When Au<sub>2</sub>Sn<sub>3</sub>Pb (P-4m2) is calculated with PET-OMat-S (machine-learned potential), the energy relative to the ordered Pn-3m structure is -7.481 meV atom⁻¹.